Computed values

- tetragonal intermetallic VIr3Al2 [P4/mmm, no. 123]: DFT-r2SCAN distance to the convex hull 16 meV per atom, cohesive energy (E_coh) 6.42 eV per atom, electronic DOS g(EF) 0.28 per eV per atom, band value of the electronic specific heat coefficient 3.96 mJ/(mol K²), crystal density 13.91 g/cc, ΔHf (incl. SOC) -0.857 eV per atom
- Sc4GeSe3 [Cmmm]: DFT-r2SCAN distance to the convex hull 1 meV per atom, cohesive energy (E_coh) 5.11 eV per atom, electronic DOS g(EF) 0.40 per eV per atom, band value of the electronic specific heat coefficient 7.60 mJ/(mol K²), crystal density 4.92 g/cc
- rhombohedral intermetallic Ba2Sc2Mg15 [R-3m, no. 166]: DFT-r2SCAN distance to the convex hull 27 meV per atom, cohesive energy (E_coh) 2.03 eV per atom, electronic DOS g(EF) 0.63 per eV per atom, band value of the electronic specific heat coefficient 28.3 mJ/(mol K²), crystal density 2.36 g/cc
- monoclinic intermetallic Y4In [C2/m, no. 12]: DFT-r2SCAN distance to the convex hull 71 meV per atom, cohesive energy (E_coh) 4.00 eV per atom, electronic DOS g(EF) 0.79 per eV per atom, band value of the electronic specific heat coefficient 9.30 mJ/(mol K²), crystal density 5.21 g/cc
- hexagonal Y6GaSb2 (yttrium gallium antimonide) [P-62m, no. 189]: r2SCAN+rVV10 distance to the convex hull 0.0 meV per atom, cohesive energy (E_coh) 4.72 eV per atom, electronic DOS g(EF) 0.76 per eV per atom, band value of the electronic specific heat coefficient 16.02 mJ/(mol K²), crystal density 5.65 g/cc, ΔHf (incl. SOC) -0.867 eV per atom
- BaRh4Ge6 [I-42m]: DFT-r2SCAN distance to the convex hull 76 meV per atom, cohesive energy (E_coh) 4.78 eV per atom, electronic DOS g(EF) 0.26 per eV per atom, band value of the electronic specific heat coefficient 6.7 mJ/(mol K²), crystal density 8.08 g/cc
- triclinic NaAg2MnCl6 (sodium silver manganese chloride) [P1, no. 1]: r2SCAN+U distance to the convex hull 21 meV per atom, electronic DOS g(EF) 0.19 per eV per atom, band value of the electronic specific heat coefficient 4.6 mJ/(mol K²), crystal density 3.60 g/cc
- Tm2YbS4 [Pnma]: DFT-r2SCAN distance to the convex hull 0.0 meV per atom, electronic DOS g(EF) 0.34 per eV per atom, band value of the electronic specific heat coefficient 5.53 mJ/(mol K²), crystal density 6.77 g/cc, total magnetization excluding the 4f moments of thulium 0.06 μB per formula unit, ΔHf (incl. SOC) -2.421 eV per atom
- La2ScAu3Ga4 [P-4m2]: DFT-r2SCAN distance to the convex hull 76 meV per atom, cohesive energy (E_coh) 4.11 eV per atom, electronic DOS g(EF) 0.53 per eV per atom, band value of the electronic specific heat coefficient 12.4 mJ/(mol K²), crystal density 9.24 g/cc, ΔHf (incl. SOC) -0.781 eV per atom
- Ba4GeBi4 [P42/nmc]: r2SCAN+rVV10 distance to the convex hull 59 meV per atom, cohesive energy (E_coh) 3.50 eV per atom, electronic DOS g(EF) 0.13 per eV per atom, band value of the electronic specific heat coefficient 2.79 mJ/(mol K²), crystal density 6.52 g/cc, ΔHf (incl. SOC) -0.938 eV per atom
- SrSn2Sb [P4/mmm]: r2SCAN+rVV10 distance to the convex hull 134 meV per atom, cohesive energy (E_coh) 3.37 eV per atom, electronic DOS g(EF) 0.54 per eV per atom, band value of the electronic specific heat coefficient 5.12 mJ/(mol K²), crystal density 6.55 g/cc, ΔHf (incl. SOC) -0.456 eV per atom
- monoclinic Ni6Ge5 (nickel germanide) [C2/m, no. 12]: DFT-r2SCAN distance to the convex hull 69 meV per atom, cohesive energy (E_coh) 4.50 eV per atom, electronic DOS g(EF) 0.29 per eV per atom, band value of the electronic specific heat coefficient 7.6 mJ/(mol K²), crystal density 8.55 g/cc
- monoclinic intermetallic La3Ag8Zn3 [C2/m, no. 12]: DFT-r2SCAN distance to the convex hull 25 meV per atom, cohesive energy (E_coh) 3.06 eV per atom, electronic DOS g(EF) 0.56 per eV per atom, band value of the electronic specific heat coefficient 18.6 mJ/(mol K²), crystal density 8.26 g/cc
- orthorhombic W3IrB3 (tungsten iridium boride) [Cmcm, no. 63]: DFT-r2SCAN distance to the convex hull 55 meV per atom, cohesive energy (E_coh) 7.41 eV per atom, electronic DOS g(EF) 0.47 per eV per atom, band value of the electronic specific heat coefficient 7.77 mJ/(mol K²), crystal density 16.66 g/cc, ΔHf (incl. SOC) -0.302 eV per atom
- Co2SnP [Pmmn]: DFT-r2SCAN distance to the convex hull 45 meV per atom, cohesive energy (E_coh) 4.32 eV per atom, electronic DOS g(EF) 0.42 per eV per atom, band value of the electronic specific heat coefficient 4.00 mJ/(mol K²), crystal density 8.06 g/cc, ΔHf (incl. SOC) -0.296 eV per atom
- hexagonal Zr3FeGa3Ge2 (zirconium iron gallium germanide) [P-62m, no. 189]: DFT-r2SCAN distance to the convex hull 110 meV per atom, cohesive energy (E_coh) 4.75 eV per atom, electronic DOS g(EF) 0.53 per eV per atom, band value of the electronic specific heat coefficient 11.34 mJ/(mol K²), crystal density 7.45 g/cc
- orthorhombic intermetallic Y6CoRh [Pmn2_1, no. 31]: DFT-r2SCAN distance to the convex hull 17 meV per atom, cohesive energy (E_coh) 4.63 eV per atom, electronic DOS g(EF) 1.00 per eV per atom, band value of the electronic specific heat coefficient 18.80 mJ/(mol K²), crystal density 5.38 g/cc
- monoclinic Sc6PtAs2Se3 [C2/m, no. 12]: DFT-r2SCAN distance to the convex hull 52 meV per atom, cohesive energy (E_coh) 5.25 eV per atom, electronic DOS g(EF) 0.52 per eV per atom, band value of the electronic specific heat coefficient 14.8 mJ/(mol K²), crystal density 5.73 g/cc, ΔHf (incl. SOC) -1.652 eV per atom
- monoclinic TaRhSi (tantalum rhodium silicide) [P2_1/m, no. 11]: DFT-r2SCAN distance to the convex hull 38 meV per atom, cohesive energy (E_coh) 6.87 eV per atom, electronic DOS g(EF) 0.31 per eV per atom, band value of the electronic specific heat coefficient 2.22 mJ/(mol K²), crystal density 11.87 g/cc, ΔHf (incl. SOC) -0.851 eV per atom
- orthorhombic Nb3NiC (niobium nickel carbide) [Cmcm, no. 63]: DFT-r2SCAN distance to the convex hull 56 meV per atom, cohesive energy (E_coh) 6.71 eV per atom, electronic DOS g(EF) 0.71 per eV per atom, band value of the electronic specific heat coefficient 8.40 mJ/(mol K²), crystal density 8.20 g/cc
- orthorhombic MgAlB4 (magnesium aluminum boride) [Immm, no. 71]: DFT-r2SCAN distance to the convex hull 29 meV per atom, cohesive energy (E_coh) 5.16 eV per atom, electronic DOS g(EF) 0.12 per eV per atom, band value of the electronic specific heat coefficient 1.68 mJ/(mol K²), crystal density 2.95 g/cc
- trigonal Ti4Sn2CP [P-3m1, no. 164]: DFT-r2SCAN distance to the convex hull 69 meV per atom, cohesive energy (E_coh) 5.31 eV per atom, electronic DOS g(EF) 0.53 per eV per atom, band value of the electronic specific heat coefficient 10.00 mJ/(mol K²), crystal density 5.99 g/cc, ΔHf (incl. SOC) -0.779 eV per atom
- VRu6Si5 [Cmmm]: DFT-r2SCAN distance to the convex hull 22 meV per atom, cohesive energy (E_coh) 6.11 eV per atom, electronic DOS g(EF) 0.11 per eV per atom, band value of the electronic specific heat coefficient 3.1 mJ/(mol K²), crystal density 8.82 g/cc
- monoclinic intermetallic PtIn2 [C2/m, no. 12]: DFT-r2SCAN distance to the convex hull 105 meV per atom, cohesive energy (E_coh) 4.00 eV per atom, electronic DOS g(EF) 0.33 per eV per atom, band value of the electronic specific heat coefficient 2.31 mJ/(mol K²), crystal density 11.25 g/cc, ΔHf (incl. SOC) -0.481 eV per atom [experiment: PtIn2 (damiaoite, Fm-3m): density = 10.94 g/cm³ (given as specific gravity)]